Computed values

When a neutral missing Rh atom (v(Rh)) (site 1 of 4) in Rh9Co2Zn (P4/mmm, no. 123) (48-atom supercell) is calculated with PBEsol, the density of states within about 0.4 eV of the Fermi energy is 1.321 states/eV per atom, the spin polarization P close to the Fermi level is -4.37 %, the net μ_spin per cell is 23.65 μ_B and the maximum site-projected spin moment is 1.841 μ_B.

When Nb-site Hf (Hf(Nb)) in Nb2Cu3Al (P63/mmc, no. 194) (substituted fraction x = 1/12) is calculated with BLYP, the density of states within about 0.4 eV of the Fermi energy is 1.121 states/eV per atom, the spin polarization P close to the Fermi level is -5.04 %, the net μ_spin per cell is 3.028 μ_B and the maximum site-projected spin moment is 0.376 μ_B.

When neutral Pt on the Hf site (Pt(Hf)) (site 2 of 2) in Hf2Pt3Ni3 (P63/mmc, no. 194) (48-atom supercell) is calculated with PBEsol, the density of states within about 0.4 eV of the Fermi energy is 0.709 states/eV per atom.

When AlB2-type ScB2 (P6/mmm, no. 191) is calculated with r2SCAN, the density of states within about 0.4 eV of the Fermi energy is 0.274 states/eV per atom.

When Sr6TaO8 (Fm-3m, no. 225) ((001) biaxial strain, ε_∥ = -3%, ε_⊥ = 0) is calculated with HSE06, the density of states within about 0.4 eV of the Fermi energy is 0.287 states/eV per atom.

We ran r2SCAN on Y2Cr2C3 (C2/m, no. 12) and found that its density of states within about 0.4 eV of the Fermi energy is 0.579 states/eV per atom.

We ran PBEsol on Rh-site Au (Au(Rh)) (next to 2 Cu, 6 Mg and 6 Rh) in Mg5Rh6Cu (C2/m, no. 12) (substituted fraction x = 1/12) and found that its density of states within about 0.4 eV of the Fermi energy is 0.791 states/eV per atom.

When Ti3Ge (Pm-3n, no. 223) is calculated with LDA, the density of states within about 0.4 eV of the Fermi energy is 1.443 states/eV per atom.

We ran PBEsol on Hf2S (Cmcm) (remark: doubtful: the average over energy may be far from the value at the Fermi level itself, and can even change the other way) and found that its density of states within about 0.4 eV of the Fermi energy is 0.470 states/eV per atom.

When Sc4AsSbPBi (P2/m) is calculated with HSE06, the density of states within about 0.4 eV of the Fermi energy is 0.102 states/eV per atom, the highest zone-center phonon frequency of the computed cell is 302.5 1/cm and the mixing enthalpy with respect to P2/m Sc4AsSb2Bi and P2/m Sc4AsP2Bi is 75.36 meV per atom.

When BaSr2Cu3As3 (R32, no. 155) is calculated with rev-vdW-DF2, the density of states within about 0.4 eV of the Fermi energy is 0.253 states/eV per atom.

When CrNb2CN2 (Immm, no. 71) (+3% biaxial strain parallel to (010)) is calculated with PBEsol, the density of states within about 0.4 eV of the Fermi energy is 0.484 states/eV per atom, the highest zone-center phonon frequency of the computed cell is 678.2 1/cm, the maximum site-projected spin moment is 2.078 μ_B, the ΔE vs. the undeformed cell is 29.37 meV per atom and the average in-plane stress (tensile positive) is 14.13 GPa.

When Nb6Mo5Ru (Immm) is calculated with WC, the density of states within about 0.4 eV of the Fermi energy is 0.613 states/eV per atom.

When VCrC (P-31m, no. 162) is calculated with PBEsol, the density of states within about 0.4 eV of the Fermi energy is 0.728 states/eV per atom, the VRH shear modulus G is 148.5 GPa, the VRH-averaged elastic modulus E is 380.2 GPa, the C11 is 470.8 GPa, the C12 is 192.8 GPa and the C13 is 198.8 GPa.

We ran optB88-vdW on Al-site Ag (Ag(Al)) (next to 6 Al and 8 Ru) in Ru2Al3 (I4/mmm, no. 139) (substituted fraction x = 1/15) and found that its density of states within about 0.4 eV of the Fermi energy is 0.353 states/eV per atom.

We ran r2SCAN on Sc2Ti2GaGe (P4/nmm, no. 129) (2:2 superlattice) and found that its density of states within about 0.4 eV of the Fermi energy is 0.855 states/eV per atom.